First-principles data

VWIr6 [P4/mmm]
functional: r²SCAN
optical reflectivity R at 450 nm: 67 %
optical reflectivity R at 550 nm: 64 %
optical reflectivity R at 633 nm: 66 %
optical reflectivity R at 650 nm: 66 %

CuZn2MnS4 [I-42m]
functional: r²SCAN
optical reflectivity R at 450 nm: 19 %
optical reflectivity R at 550 nm: 14 %
optical reflectivity R at 633 nm: 11 %
optical reflectivity R at 650 nm: 11 %

PtTe5 [No. 10]
functional: r²SCAN+rVV10
optical reflectivity R at 450 nm: 67 %
optical reflectivity R at 550 nm: 67 %
optical reflectivity R at 633 nm: 70 %
optical reflectivity R at 650 nm: 71 %

Sc4CO3 [No. 221]
functional: r²SCAN
optical reflectivity R at 450 nm: 21 %
optical reflectivity R at 550 nm: 16 %
optical reflectivity R at 633 nm: 61 %
optical reflectivity R at 650 nm: 63 %

PdAu2Zn4 [No. 65]
functional: r²SCAN
optical reflectivity R at 450 nm: 55 %
optical reflectivity R at 550 nm: 75 %
optical reflectivity R at 633 nm: 81 %
optical reflectivity R at 650 nm: 81 %

YPd4CuGa2 [R-3m]
functional: r²SCAN
optical reflectivity R at 450 nm: 49 %
optical reflectivity R at 550 nm: 51 %
optical reflectivity R at 633 nm: 61 %
optical reflectivity R at 650 nm: 64 %

MnFeIr6 [No. 123]
functional: r²SCAN
optical reflectivity R at 450 nm: 71 %
optical reflectivity R at 550 nm: 70 %
optical reflectivity R at 633 nm: 71 %
optical reflectivity R at 650 nm: 71 %

SrMg2AuSn [No. 107]
functional: r²SCAN
optical reflectivity R at 450 nm: 58 %
optical reflectivity R at 550 nm: 62 %
optical reflectivity R at 633 nm: 57 %
optical reflectivity R at 650 nm: 56 %

KLi4Ag3F12 [No. 204]
functional: r²SCAN
optical reflectivity R at 450 nm: 13 %
optical reflectivity R at 550 nm: 11 %
optical reflectivity R at 633 nm: 11 %
optical reflectivity R at 650 nm: 11 %

Cs2CuAmBr6 [No. 225]
functional: r²SCAN+rVV10
optical reflectivity R at 450 nm: 11 %
optical reflectivity R at 550 nm: 10 %
optical reflectivity R at 633 nm: 9 %
optical reflectivity R at 650 nm: 9 %

La5IrAu2 [No. 55]
functional: r²SCAN
optical reflectivity R at 450 nm: 41 %
optical reflectivity R at 550 nm: 61 %
optical reflectivity R at 633 nm: 62 %
optical reflectivity R at 650 nm: 63 %

ScNi5Al2 [No. 139]
functional: r²SCAN
optical reflectivity R at 450 nm: 52 %
optical reflectivity R at 550 nm: 59 %
optical reflectivity R at 633 nm: 58 %
optical reflectivity R at 650 nm: 58 %